{"formula": "Ni4Pd5Ag", "sg": "P4/mmm", "xc": "r²SCAN with spin–orbit coupling", "spin magnetisation [T]": 0.44}
{"formula": "CuMnIn4S8", "sg": "R3m", "xc": "r²SCAN with spin–orbit coupling", "spin magnetisation [T]": 0.16}
{"formula": "CrFeGe2", "sg": "P21", "xc": "r²SCAN with spin–orbit coupling", "spin magnetisation [T]": 0.87}
{"formula": "CsCeCrO4", "sg": "Imma", "xc": "r²SCAN with spin–orbit coupling", "spin magnetisation [T]": 0.31}
{"formula": "Ba3Fe2IrO9", "sg": "P63mc", "xc": "r²SCAN with spin–orbit coupling", "spin magnetisation [T]": 0.17}
{"formula": "V3Mn4Co", "sg": "P4/mmm", "xc": "r²SCAN with spin–orbit coupling", "spin magnetisation [T]": 0.61}
{"formula": "Mn3Pd12Pt", "sg": "P4/mmm", "xc": "r²SCAN with spin–orbit coupling", "spin magnetisation [T]": 0.79}
{"formula": "MnNiCu2", "sg": "I4/mmm", "xc": "r²SCAN with spin–orbit coupling", "spin magnetisation [T]": 1.08}
{"formula": "Mn2Fe3", "sg": "P4/mmm", "xc": "r²SCAN with spin–orbit coupling", "spin magnetisation [T]": 0.47}
{"formula": "Fe8As", "sg": "I4/mmm", "xc": "r²SCAN with spin–orbit coupling", "spin magnetisation [T]": 2.28}
{"formula": "VOBr2", "sg": "Immm", "xc": "r²SCAN with spin–orbit coupling", "spin magnetisation [T]": 0.14}
{"formula": "Fe3NiAs4", "sg": "Pm", "xc": "r²SCAN with spin–orbit coupling", "spin magnetisation [T]": 0.19}
{"formula": "Co3Ni2", "sg": "P4/mmm", "expt.": "Ni0.4Co0.6 (alloy, fcc, Fm-3m): saturation magnetisation = 1.4 T", "xc": "r²SCAN with spin–orbit coupling", "spin magnetisation [T]": 1.53}
{"formula": "hexagonal gadolinium chloride", "expt.": "saturation magnetisation = 0.845 T (extrapolated to 0 K)", "xc": "r²SCAN with spin–orbit coupling", "spin magnetisation [T]": 0.83}
{"formula": "Ni2Pt", "sg": "I41/amd", "xc": "r²SCAN with spin–orbit coupling", "spin magnetisation [T]": 0.66}
{"formula": "Mg4NiPt5", "sg": "P4/mmm", "xc": "r²SCAN with spin–orbit coupling", "spin magnetisation [T]": 0.11}
{"formula": "Cu2ScCrO4", "sg": "P-3m1", "xc": "r²SCAN with spin–orbit coupling", "spin magnetisation [T]": 0.37}
{"formula": "CoRh3", "sg": "Pm-3m", "xc": "r²SCAN with spin–orbit coupling", "spin magnetisation [T]": 0.87}
{"formula": "Li6CrI8", "sg": "I4/mmm", "xc": "r²SCAN with spin–orbit coupling", "spin magnetisation [T]": 0.11}
{"formula": "Fe3Al (triiron aluminide)", "sg": "Pm-3n", "expt.": "Fe3Al (Fm-3m): saturation magnetisation = 1.1 T (293 K)", "xc": "r²SCAN with spin–orbit coupling", "spin magnetisation [T]": 1.74}
{"formula": "Co6AlGe", "sg": "P4/mmm", "xc": "r²SCAN with spin–orbit coupling", "spin magnetisation [T]": 1.17}
{"formula": "TiNi6Ga", "sg": "P4/mmm", "xc": "r²SCAN with spin–orbit coupling", "spin magnetisation [T]": 0.07}
{"formula": "MnFePt2", "sg": "P4/mmm", "xc": "r²SCAN with spin–orbit coupling", "spin magnetisation [T]": 0.75}
{"formula": "Ni12Pt3Cu", "sg": "P4/mmm", "xc": "r²SCAN with spin–orbit coupling", "spin magnetisation [T]": 0.64}